First-principles data

Within DFT-r2SCAN, FeZrSi in Pnma, #62 is found to have a cell volume of 184.9 Å³ and a number of formula units Z of 4.
Al2TaO5 in R-3m was studied in DFT-r2SCAN, where its cell volume (hexagonal axes) equals 283.2 Å³ and its number of formula units Z equals 3.
Ca$_3$SbN in Pm$\bar{3}$m, #221 was studied in DFT-PBEsol, where its cell volume equals 110.7 Å³ and its number of atoms in the cell equals 5.
Within rev-vdW-DF2, Ge$_2$SbSe$_2$I$_3$ in Cmcm, #63 is found to have a cell volume (32 atoms) of 955.0 Å³.